DFT results

compound; symmetry; system; functional; remark; result
Ni₅Si₂P₃; Pbca, orthorhombic; -; r2SCAN; -; "E above hull 32 meV/atom; cohesive energy E_c 4.73 eV atom⁻¹; DOS at E_F 0.29 per eV per atom; Sommerfeld parameter γ from the bare DOS at E_F 6.9 mJ/(mol K²); volumetric mass density 5.99 g/cm^3"
Ni₁₆GeP₅; P1̄, triclinic; -; r2SCAN; -; "E above hull 0.0 meV/atom; cohesive energy E_c 4.77 eV atom⁻¹; DOS at E_F 0.46 per eV per atom; Sommerfeld parameter γ from the bare DOS at E_F 24.0 mJ/(mol K²); volumetric mass density 8.24 g/cm^3"
CoPdNi2; R3m; -1.2% biaxial strain in the (0001) plane; PBEsol+DMFT; -; electronic specific heat coefficient 74.36 mJ/(mol K²)
Pd₂TaGe₃; Pmc2₁, orthorhombic; -; PET-MAD, harmonic, on a structure that the potential relaxed and DFT didn't; -; "upper-to-lower edge frequency ratio of the lowest phonon band gap (machine-learning potential, 1 if no gap) 1; vibrational zero-point energy calculated with a machine learning force field 28.8 meV/atom; S_vib (298 K, MLIP) 208.2 J/(mol K)"
Hf₁₂SrS₈; P2/m, monoclinic; -; r²SCAN, harmonic, at constant volume; -; lattice specific heat at 298 K in the harmonic approximation (r2SCAN) 485 J/(mol K)
InAu₄Zr₅; P4/mmm, tetragonal; -; r2SCAN; -; "E above hull 57 meV/atom; cohesive energy E_c 4.96 eV atom⁻¹; DOS at E_F 0.87 per eV per atom; Sommerfeld parameter γ from the bare DOS at E_F 20.6 mJ/(mol K²); volumetric mass density 11.25 g/cm^3; formation enthalpy with spin-orbit coupling -0.541 eV atom⁻¹"
ordered TiSi₀.₅Ge₁.₅; Amm2, orthorhombic; -; PBEsol+DMFT; -; electronic specific heat coefficient 6.600 mJ/(mol K²)
La4In2O; I4/mmm; -; r2SCAN; -; "E above hull 82 meV/atom; cohesive energy E_c 4.58 eV atom⁻¹; DOS at E_F 0.40 per eV per atom; Sommerfeld parameter γ from the bare DOS at E_F 6.51 mJ/(mol K²); volumetric mass density 6.27 g/cm^3"
Mn₂WTi; P4/mmm, tetragonal; -; r2SCAN; -; "cohesive energy E_c 4.84 eV atom⁻¹; DOS at E_F 0.23 per eV per atom; Sommerfeld parameter γ from the bare DOS at E_F 2.20 mJ/(mol K²); volumetric mass density 10.88 g/cm^3; formation enthalpy with spin-orbit coupling -0.059 eV atom⁻¹"
In₄Pd₄Mg₃; Immm, orthorhombic; -; r2SCAN; -; "E above hull 69 meV/atom; cohesive energy E_c 3.34 eV atom⁻¹; DOS at E_F 0.36 per eV per atom; Sommerfeld parameter γ from the bare DOS at E_F 9.3 mJ/(mol K²); volumetric mass density 7.64 g/cm^3"
InSr₃Ba₄; P4/mmm, tetragonal; -; r2SCAN; -; "E above hull 27 meV/atom; cohesive energy E_c 2.15 eV atom⁻¹; DOS at E_F 0.52 per eV per atom; Sommerfeld parameter γ from the bare DOS at E_F 9.76 mJ/(mol K²); volumetric mass density 3.42 g/cm^3"
TaZr₂Ca₃N₆; C2/m, monoclinic; -; r2SCAN; -; "E above hull 0.0 meV/atom; cohesive energy E_c 6.20 eV atom⁻¹; DOS at E_F 0.15 per eV per atom; Sommerfeld parameter γ from the bare DOS at E_F 4.3 mJ/(mol K²); volumetric mass density 6.14 g/cm^3; formation enthalpy with spin-orbit coupling -1.670 eV atom⁻¹"
Fe₈MgLa₃; R3m, rhombohedral; -; r2SCAN; -; "E above hull 229 meV/atom; cohesive energy E_c 4.03 eV atom⁻¹; DOS at E_F 0.75 per eV per atom; Sommerfeld parameter γ from the bare DOS at E_F 21.4 mJ/(mol K²); volumetric mass density 7.20 g/cm^3"
Ca2YZn4Ge4; Immm; -; r2SCAN; -; "E above hull 22 meV/atom; cohesive energy E_c 3.24 eV atom⁻¹; DOS at E_F 0.30 per eV per atom; Sommerfeld parameter γ from the bare DOS at E_F 7.8 mJ/(mol K²); volumetric mass density 5.47 g/cm^3"
ordered GeSe₀.₈S₀.₂; C2/m, monoclinic; -; r2SCAN; -; "E above hull 120 meV/atom; cohesive energy E_c 3.38 eV atom⁻¹; DOS at E_F 0.001 per eV per atom; Sommerfeld parameter γ from the bare DOS at E_F 0.004 mJ/(mol K²); volumetric mass density 5.44 g/cm^3"
Ga₃Y; Pm3̄m, cubic; -; PBEsol; -; "lowest zone-center optical phonon frequency (negative if imaginary) 90.57 cm^-1; average linear CTE at 300 K 17.72 ×10⁻⁶ K⁻¹; heat-capacity-weighted average of the mode Grüneisen parameters at 300 K 1.868; C_p(300 K) 100.12 J/(mol K); S(298.15 K) 155.04 J/(mol K)"
BeYb₂Si₃; Fmmm, orthorhombic; -; r2SCAN; -; "E above hull 0.0 meV/atom; cohesive energy E_c 4.26 eV atom⁻¹; DOS at E_F 0.53 per eV per atom; Sommerfeld parameter γ from the bare DOS at E_F 7.56 mJ/(mol K²); volumetric mass density 6.77 g/cm^3; formation enthalpy with spin-orbit coupling -0.630 eV atom⁻¹"
Pt₄Ni₅Fe₄; I4/m, tetragonal; -; r2SCAN; -; "E above hull 60 meV/atom; cohesive energy E_c 5.18 eV atom⁻¹; DOS at E_F 0.48 per eV per atom; Sommerfeld parameter γ from the bare DOS at E_F 14.7 mJ/(mol K²); volumetric mass density 13.06 g/cm^3; formation enthalpy with spin-orbit coupling -0.197 eV atom⁻¹"
amorphous Al67Si16Ba12Sr5 oxide; -; -; r²SCAN+rVV10; a learned potential made the glass; "vibrational entropy (300 K) 1.94 k_B per atom; zero-point energy per atom 87.2 meV/atom"
Pt₄MnSr₂Sb₃; P4̄m2, tetragonal; -; r2SCAN; -; "E above hull 44 meV/atom; cohesive energy E_c 4.58 eV atom⁻¹; DOS at E_F 0.42 per eV per atom; Sommerfeld parameter γ from the bare DOS at E_F 9.9 mJ/(mol K²); volumetric mass density 10.16 g/cm^3; formation enthalpy with spin-orbit coupling -0.829 eV atom⁻¹"
amorphous In65Ge22Hf13 oxide; -; -; r²SCAN+rVV10; a learned potential made the glass; "vibrational entropy (300 K) 2.59 k_B per atom; zero-point energy per atom 65.4 meV/atom"
ScAgAs2; P4/nmm; -; r2SCAN; -; "E above hull 112 meV/atom; cohesive energy E_c 3.84 eV atom⁻¹; DOS at E_F 0.25 per eV per atom; Sommerfeld parameter γ from the bare DOS at E_F 2.36 mJ/(mol K²); volumetric mass density 6.71 g/cm^3"
CsRb2ZnF6; P21/c; -; r2SCAN; -; "E above hull 39 meV/atom; cohesive energy E_c 3.47 eV atom⁻¹; DOS at E_F 0.67 per eV per atom; Sommerfeld parameter γ from the bare DOS at E_F 15.7 mJ/(mol K²); volumetric mass density 4.12 g/cm^3"
LaMgPt2Ga; I-4m2; -; r2SCAN; -; "E above hull 19 meV/atom; cohesive energy E_c 4.99 eV atom⁻¹; DOS at E_F 0.53 per eV per atom; Sommerfeld parameter γ from the bare DOS at E_F 6.25 mJ/(mol K²); volumetric mass density 10.19 g/cm^3; formation enthalpy with spin-orbit coupling -0.997 eV atom⁻¹"